According to r²SCAN, cubic Mn2HgPo4 (space group Fd-3m, no. 227) has a total magnetic moment per formula unit of 8.00 μB.